Q: What does DFT-PBEsol give for CuZn4O5 (Immm, No. 71)?
A: The volume is 9.6 Å³/atom.

Task: estimate the DFT-r2SCAN result for Na2ErSbS4 (P2/m, No. 10).
Answer: volume 22.5 Å³/atom

Q: What does DFT-r2SCAN give for NiIr3Si2 (Pmc21)?
A: The mean Bader charge (Ni) is 0.13 e, the mean Bader charge (Ir) is -1.04 e and the mean Bader charge (Si) is 1.49 e.

Q: What does DFT-r2SCAN give for CuPSe (Pnma, No. 62)?
A: The reflectance (450 nm) is 38 %, the reflectance (550 nm) is 37 %, the reflectance (633 nm) is 33 % and the reflectance (650 nm) is 33 %.

Task: estimate the HSE06 with spin-orbit coupling where it matters, over all directions result for ZnInON (Pca21, No. 29).
Answer: mean electron effective mass 0.15 m_e

Task: estimate the DFT-r2SCAN result for Mg2NiIrAs2 (Ibam).
Answer: plasma frequency 2.74 eV, rms Fermi velocity 3.60 ×10⁵ m/s, resistivity times mean free path 26.0 ×10⁻¹⁶ Ω m², lowest plasma frequency 2.55 eV, highest plasma frequency 2.84 eV and resistivity times mean free path along best axis 22.1 ×10⁻¹⁶ Ω m²

Q: What does DFT-r2SCAN give for Ag2ZnAl (Pmm2, No. 25)?
A: The quadrupole coupling size (Al) is 5.47 MHz and the highest NQR line (Al) is 1.64 MHz.

Q: What does DFT-r2SCAN give for Ta7Al6 (R-3m, No. 166)?
A: The shear modulus is 98.6 GPa, the Young's modulus is 249 GPa, the Poisson ratio is 0.27, the density is 11 g/cm³, the hydrostatic bulk modulus is 177 GPa and the universal anisotropy index is 0.13.

Task: estimate the DFT-HSE06 result for Rb3LiCr2O8 (P-3m1, No. 164).
Answer: theoretical least direct gap 4.47 eV and theoretical band gap with spin-orbit coupling 4.47 eV

Q: What does DFT-HSE06 give for Cs4HBr2Cl (P2/m, No. 10)?
A: The theoretical least direct gap is 4.47 eV and the theoretical band gap with spin-orbit coupling is 4.35 eV.

Q: What does r2SCAN+rVV10 give for La2YSb3 (Immm, No. 71)?
A: The sunlight absorbed by an opaque piece is 61 %, the daylight through a 10 nm film is 37 %, the width of hyperbolic range is 0.00 eV and the mean interband ε2 from 800 to 2500 nm is 11.

Task: estimate the LAK result for Pb5SSeTe3 (R3m, No. 160) (remark: doubtful: it includes the strain energy of another functional's geometry).
Answer: formation energy -0.44 eV/atom

Q: What does r2SCAN+U give for SrNiF5 (P212121, No. 19)?
A: The energy above hull is 0.0 meV/atom and the density is 4.59 g/cm³.

Task: estimate the r2SCAN+SOC result for ScRuP (P-62m) (remark: The undoped crystal's own electrons and holes change the coefficient by 10 μV/K or more up to 10²¹ per cm³ at 300 K, up to 10²¹ at 600 K and up to 10²¹ at 900 K, and the second set's often at heavier doping and lower temperature too. Those values, of which some even have their sign reversed, hang on the overlap, and on giving electrons and holes the same relaxation time. r2SCAN can close a real gap. HSE06 gives these bands no gap).
Answer: undoped conductivity over relaxation time (a, 300 K) 47 ×10¹⁸ per Ω m s, undoped conductivity over relaxation time (a, 600 K) 46 ×10¹⁸ per Ω m s, undoped conductivity over relaxation time (a, 900 K) 46 ×10¹⁸ per Ω m s, undoped conductivity over relaxation time (c, 300 K) 940 ×10¹⁸ per Ω m s, undoped conductivity over relaxation time (c, 600 K) 930 ×10¹⁸ per Ω m s and undoped conductivity over relaxation time (c, 900 K) 920 ×10¹⁸ per Ω m s

Task: estimate the DFT-r2SCAN result for a statistically disordered mixed crystal of CaAl2.5Ga1.5O7 (C2/c, No. 15).
Answer: formation energy -2.93 eV/atom

Q: What does r2SCAN+rVV10 give for herzenbergite (tin monosulfide) (at 300 K)?
A: The median speed (heat carriers along the worst direction) is 1.1 km/s and the median lifetime (heat carriers along the worst direction) is 8.9 ps.